DFT results

We ran r2SCAN on Ag8AuZn2 in C2/m and found that its Vzz(Zn) is 0.32 ×10²¹ V/m², its electric field gradient asymmetry η at the zinc nucleus is 0.57, its size of the Zn NMR quadrupolar coupling CQ is 0.947 MHz and its maximum zinc nuclear quadrupole resonance (NQR) frequency is 0.269 MHz.